Calculated properties

Calculations on Ag₈ScZr (P4/m) with r2SCAN yield a formation energy of -0.1 eV per atom.
With r2SCAN, we obtain for Bi₂Pd₈Zr (P1̄) a Vzz(Zr) of 5.43 ×10²¹ V/m², an asymmetry parameter of the electric field gradient at Zr of 0.32, a magnitude of e²qQ/h at the Zr site of 23.1 MHz, a highest Zr NQR frequency of 6.80 MHz, a Vzz(Bi) of -17.3 ×10²¹ V/m² and an asymmetry parameter of the electric field gradient at Bi of 0.23.
Calculations on V_{Ga} in CdGaSbSe (R3m) (under the most favorable growth conditions for the defect) with r²SCAN+rVV10 with HSE06 band edges (remark: further charges may be stable) yield a defect formation energy ΔHD,q (q = +1, EF = EV) of 2.69 eV, a defect formation energy ΔHD,q (q = -2, EF = EV) of 3.13 eV and a defect formation energy ΔHD,q (q = -3, EF = EV) of 4.12 eV.
With r2SCAN, we obtain for Ge₂InY₂ (P4/mbm) a C11 of 105 GPa, a C12 of 55.3 GPa, a C13 of 53.4 GPa, a C33 of 140 GPa, a C44 of 51.5 GPa and a C66 of 23.3 GPa.
With r²SCAN+rVV10, we obtain for Nb(AsF6)F4 (P-1) a Vzz(Nb) of -12.7 ×10²¹ V/m², an asymmetry parameter of the electric field gradient at Nb of 0.34, a magnitude of e²qQ/h at the Nb site of 97.9 MHz, a highest Nb NQR frequency of 16.2 MHz, a Vzz(As) of -6.55 ×10²¹ V/m² and an asymmetry parameter of the electric field gradient at As of 0.68.
Calculations on In₂Se₄Te (I4/m) with r²SCAN+rVV10 yield an electron density-of-states effective mass of 0.59 m0, an effective density of states in the conduction band at room temperature of 1.2e+19 cm^-3, a ΔE to next CB of 0.99 eV, a mh of 1.6 m0, a valence-band density-of-states effective mass of 8.9 m0 and an effective density of states for holes at room temperature of 6.7e+20 cm^-3.
Calculations on CuIn₄PdSc₂ (Amm2) with r2SCAN yield a hyperbolic bandwidth of 0.00 eV and a mean imaginary part of the interband dielectric function from 800 to 2500 nm of 33.
Calculations on Mn₃S₄ (P1̄) with r2SCAN yield a C24 of 6.5 GPa, a C25 of 3.3 GPa, a C26 of -11.8 GPa, a C34 of -1.9 GPa, a C35 of 3.7 GPa and a C36 of -5.5 GPa.
With r²SCAN with HSE06 band edges, we obtain for V_{Be} in As₄Be₂GeSi (I4̄) (Wyckoff site 2a, (x, y, z) = (0, 0, 0), atomic chemical potentials minimizing the defect formation energy) (remark: further charges may be stable) a defect formation energy ΔHD,q (q = +2, EF = EV) of 2.73 eV, a defect formation energy ΔHD,q (q = -1, EF = EV) of 2.37 eV and a defect formation energy ΔHD,q (q = -2, EF = EV) of 3.09 eV.
Calculations on ZrCuSiAs-type AsLaOZn (P4/nmm) (evaluated at temperature T = 300 K) with r2SCAN yield a κ-weighted median phonon group velocity for transport along the most conductive direction of 1.9 km/s and a median phonon lifetime (heat-carrying modes, κ_max direction) of 8.6 ps.
Calculations on AgIn₃Ni₈ (R3m) (biaxial ε∥ = +1.5%, (101̄0) plane) with r2SCAN yield a density of states N(E) averaged over approximately EF ± 0.4 eV of 1.059 states/eV per atom, a strain energy per atom of 3.391 meV per atom and an average of the two in-plane principal stresses (tension taken as positive) of 2.709 GPa.
With r2SCAN, we obtain for AuPd₄Sb₃Sr₂ (P4̄m2) a spectral reflectance R(λ) at 450 nm of 44 %, a spectral reflectance R(λ) at 550 nm of 46 %, a spectral reflectance R(λ) at 633 nm of 57 % and a spectral reflectance R(λ) at 650 nm of 55 %.